Calculated properties

r²SCAN gives Cu with Ca in solid solution (600 K) a grain boundary segregation free energy of -1.34 eV, a GB segregation energy at the energetically preferred site of -1.51 eV and a volume change per dissolved impurity atom of 14.2 Å³.